{"formula": "monoclinic yttrium rhenium oxide (Y3Re2O10)", "sg": "C2/m", "xc": "r2SCAN", "net magnetization [Bohr magnetons per atom]": 0.00}
{"formula": "GaCrF6", "sg": "Imma", "xc": "r2SCAN+U", "net magnetization [Bohr magnetons per atom]": 0.00}
{"formula": "cubic Sc3Se3S", "sg": "Pm-3m", "xc": "r2SCAN+rVV10", "net magnetization [Bohr magnetons per atom]": 0.00}
{"formula": "tetragonal manganese copper germanide (Mn2CuGe)", "sg": "P4/mmm", "xc": "r2SCAN+SOC", "net magnetization [Bohr magnetons per atom]": 1.59}
{"formula": "triclinic strontium zirconium vanadium oxide (Sr2ZrVO6)", "sg": "P-1", "xc": "r2SCAN+U", "net magnetization [Bohr magnetons per atom]": 0.00}
{"formula": "Lu7ThV8O24", "sg": "Pm", "xc": "r2SCAN", "remark": "the magnetic order is undecided", "net magnetization [Bohr magnetons per atom]": 0.02}
{"formula": "orthorhombic strontium nickel oxide (Sr18Ni6O29)", "sg": "Pmmm", "xc": "r2SCAN", "remark": "the magnetic order is undecided", "net magnetization [Bohr magnetons per atom]": 0.06}
{"formula": "monoclinic cesium sodium protactinium sulfide (CsNaPaS3)", "sg": "P21/m", "xc": "r2SCAN+rVV10", "net magnetization [Bohr magnetons per atom]": 0.17}